DFT (LDA) predicts that ordered SnS0.5Se0.5 (R3m, rhombohedral) has a unit cell volume (hexagonal axes) of 303.2 Å³, a number of atoms in the cell of 12 and a volume per atom of 25.27 Å³.
PET-OMat-S (machine-learned potential) predicts that Mo2 Si4 Ta1 Ti1 (Pmm2, orthorhombic) has a volume of the unit cell of 121.7 Å³ and a number of atoms in the cell of 8.
DFT-r2SCAN gives Ga2SbN2As (P3m1) a cell volume (6 atoms) of 103.3 Å³.
DFT-PBEsol gives C1 Ge3 Si4 (P-43m, cubic) a volume of the unit cell of 144.7 Å³, a number of atoms in the cell of 8 and a volume per atom of 18.09 Å³.
DFT-r2SCAN predicts that Li6SiCl2 (Immm) has a cell volume of 349.6 Å³, a number of formula units Z of 2 and a volume per atom of 19.42 Å³.
DFT-r2SCAN predicts that Hg2 Mg1 Se1 Te3 Zn1 (Pmm2, orthorhombic) has a unit cell volume of 251.9 Å³ and a number of formula units Z of 1.
TM predicts that Cl4 Li2 Mg1 (Cmmm, orthorhombic) has a cell volume V (Z = 2) of 260.6 Å³.
DFT-r2SCAN predicts that K1 Mn3 N1 (P4/mmm, tetragonal) has a cell volume V (5 atoms) of 81.25 Å³.